Calculated properties

crystal & symmetry & functional & unit cell volume [Å³] & number of formula units Z & volume per atom [Å³] \\
\hline
AgCdInSe$_{3}$ & Cm & hybrid DFT (HSE06) & 342.7 & 2 & 28.56 \\